Calculated properties

r²SCAN predicts that ZrCu5B2(103) in Immm has an adsorption energy of whole NH3 in r2SCAN of -1.26 eV.

r²SCAN predicts that aluminium orthovanadate in Cmcm has a hole Frohlich coupling of 2.67, a hole polaron binding of 254 meV, a hole polaron mass of 3.6 m_e and a mean longitudinal polar phonon of 92 meV.

r²SCAN predicts that Ti2NbSi in P4/mmm has a unscreened plasma energy of free electrons of 4.38 eV, a least unscreened plasma energy over polarisations of 4.22 eV, a lowest plasmon of 18.79 eV, a plasmonic quality −ε1/ε2 at 633 nm of 0.05, a sunlight absorbed by an opaque piece of 40 % and a daylight through a 10 nm film of 18 %.

r²SCAN predicts that Ba4ZnAl3 in Pmm2 has a magnetisation of 0.049 T and a spin polarisation at Fermi level of -3 %.

r²SCAN predicts that rock-salt tantalum(IV) carbide(100) in Fm-3m (remark: on (100), O next to Ta, H to C and Ta) has a barrier to splitting adsorbed H2O in r2SCAN of 0.61 eV and a transition-state energy for splitting H2O in r2SCAN of -0.02 eV.

r2SCAN+rVV10 gives Na2LiTaSe4 in P-42m a quadrupole coupling size (Li) of 0.043 MHz, a highest NQR line (Li) of 0.021 MHz, a field gradient Vzz (Ta) of -3.58 ×10²¹ V/m², a field gradient's asymmetry (Ta) of 0.00, a quadrupole coupling size (Ta) of 274 MHz and a highest NQR line (Ta) of 58.8 MHz.

r²SCAN gives Rb2LiMoF6 in Fm-3m (on the lattice of K2LiMoF6) a largest spin moment on one atom of 1.949 μB.

r²SCAN predicts that Y2Ir5AlB2 in P4/mbm has a mean Bader basin volume (Y) of 12.2 Å³, a mean Bader basin volume (Ir) of 19.7 Å³, a mean Bader basin volume (Al) of 5.6 Å³ and a mean Bader basin volume (B) of 6.9 Å³.

r2SCAN+U gives Mn2PaO6 in I4/mmm a magnetic moment of 0.0 μB/atom.

HSE predicts that Ta2P3 in P-6m2 has a density of states within about 0.2 eV of the Fermi level of 0.419 states/eV per atom, a shear modulus (Hill average) of 89.63 GPa, a Young's modulus (Hill average) of 226.6 GPa, an elastic constant C11 of 217.2 GPa, an elastic constant C12 of 66.07 GPa and an elastic constant C13 of 148.4 GPa.

HSE03 predicts that bismuth indate in P63/mmc has a theoretical band gap of 1.9 eV.

r²SCAN predicts that Sr2MnCu3As4 in P-4m2 has a nearest neighbours (Cu–As) of 2.47 Å, a nearest neighbours (Mn–As) of 2.58 Å and a nearest neighbours (Sr–As) of 3.29 Å.

r2SCAN+rVV10 gives MnN2Br2 in C2/m a magnetic moment of 0.0 μB/atom.

r²SCAN predicts that lanthanum orthovanadate in I41/a has an energy above hull of 18 meV/atom, a cohesive energy of 6.60 eV/atom and a density of 5.22 g/cm³.

r2SCAN+SOC gives Ca2Ag3Au3Ga4 in Imm2 a volume of 19 Å³/atom.

r2SCAN shifted to the HSE06 gap gives La7Y5Nb4O28 in Pm a refractive index at long wavelengths of 2.07, an electronic permittivity of 4.27, a refractive index at 589 nm of 2.11, a birefringence at long wavelengths of 0.052, a birefringence at 589 nm of 0.058 and a Abbe number of 32.

r2SCAN+rVV10 predicts that RbNa2YCl6 in R3 has a hole mass (in the ab plane) of 5.6 m_e and a hole mass (along c) of 22 m_e.

r²SCAN predicts that Sr2PtCuN in P4/mmm has a mean interband ε2 from 800 to 2500 nm of 9.2.

r²SCAN gives CoPtSi4 in R-3m a permittivity at 633 nm (ε1) of 3.0 and a permittivity at 633 nm (ε2) of 8.6.

r2SCAN+U+rVV10 gives Cs3AgMn2Cl9 in P-3m1 a nearest neighbours (Mn–Cl) of 2.45 Å, a nearest neighbours (Ag–Cl) of 2.63 Å and a nearest neighbours (Cs–Cl) of 3.57 Å.

GGA-PBEsol gives NbW2Mo2C5 in P3m1 a density of states within about 0.2 eV of the Fermi level of 0.286 states/eV per atom, a shear modulus (Hill average) of 233.8 GPa, a Young's modulus (Hill average) of 578.1 GPa, an elastic constant C11 of 627.5 GPa, an elastic constant C12 of 237.0 GPa and an elastic constant C13 of 173.4 GPa.

r²SCAN gives Zr6CrSn2 in P-62m an electrons per atom (filled shells, Zr 4d) of 3.1, a band centre from the Fermi level (filled shells, Zr 4d) of -1.49 eV, an electrons per atom (filled shells, Cr 3d) of 5.0, a band centre from the Fermi level (filled shells, Cr 3d) of -2.08 eV, an electrons per atom (filled shells, Sn 5s) of 1.3 and a band centre from the Fermi level (filled shells, Sn 5s) of -7.85 eV.

GGA-PBEsol gives MgCdO2 in R-3m (+1.6% biaxial strain in the (0001) plane) a lowest optical phonon at the zone centre (negative if imaginary) of 153.4 cm⁻¹, a mean lattice thermal conductivity at 300 K of 6.282 W/(m K), a lattice thermal conductivity across the c axis at 300 K of 6.471 W/(m K), a lattice thermal conductivity along the c axis at 300 K of 5.902 W/(m K) and a mean lattice thermal conductivity at 300 K with a single isotope of each element of 6.402 W/(m K).

GGA-PBEsol gives TaNbAu8 in Cmmm (remark: doubtful: it relaxed to a cell whose proportions differ from the given one's by over 8%) a formation energy of -0.1 eV/atom.

r²SCAN predicts that Ca2In3Ga2 in C2/m has a quadrupole coupling size (Ga) of 15.2 MHz and a highest NQR line (Ga) of 7.74 MHz.

r²SCAN predicts that Nd2RhGe3 in Pmm2 has a formation energy of -0.9 eV/atom.

HSE gives K2NpF6 in Immm a theoretical band gap of 4.0 eV.

r2SCAN+U gives Ba3Ce2O5F2 in I4/mmm an electron effective mass of 0.89 m_e.

PET-OMat-S (machine-learned potential) gives fct CoPt a lowest optical phonon at the zone centre (negative if imaginary) of 150.6 cm⁻¹.

HISS gives MgYCu2 in P63/mmc a theoretical band gap of 0.0 eV.

r2SCAN+rVV10 predicts that rock-salt CaTe in Fm-3m has a density of 4.35 g/cm³ and a cohesive energy of 4.29 eV/atom. Experiment gives it a density of 4.33 g/cm³ (B1) and a cohesive energy of 662 kJ/mol (heats of formation).

r2SCAN+U predicts that perovskite InCrO3 has a shear modulus of 98.7 GPa, a Young's modulus of 257 GPa, a Poisson ratio of 0.30, a density of 6.78 g/cm³, a hydrostatic bulk modulus of 210 GPa and a universal anisotropy index of 0.11.